r2SCAN+rVV10 with HSE06 band edges run on F-43m GaP(100) on Pm-3m PbTiO3(100) finished: valence band lineup (GaP measured from PbTiO3) = 1.48 eV, conduction band lineup (GaP measured from PbTiO3) = 0.982 eV
r2SCAN+rVV10 run on Rb2AgNbS4 [Fddd] finished: occupied S 3p band center relative to the valence band maximum = -1.95 eV
DFT (r2SCAN) run on Mg5La2Y(110) slab [I4/mmm], 5.2 Å thick film finished: ⟨dNN⟩ = 3.134 angstrom, extent of the slab's atomic coordinates along the surface normal = 3.104 angstrom, separation of the closest pair of atoms = 3.060 angstrom
hybrid DFT (HSE06) run on CdBeSe2 [Pna21] finished: computed minimum direct band gap = 2.87 eV
r2SCAN+rVV10 run on Cs6Cl5F [C2/m] finished: electric field gradient Vzz at F = 0.158 ×10²¹ V/m², EFG asymmetry parameter η at the F site = 0.07
DFT (r2SCAN) run on NdRhSi2(110) slab [Cmcm], outermost layer Nd, subsurface Si finished: mean tensile surface stress (τ11 + τ22)/2 = 1.6 N/m
DFT (r2SCAN) run on Na4Mg3H10 [I4/mmm] finished: bulk elastic modulus = 36 GPa
DFT (r2SCAN) run on TaSn2 [I4/mcm] finished: density of electronic states at εF = 0.59 per eV per atom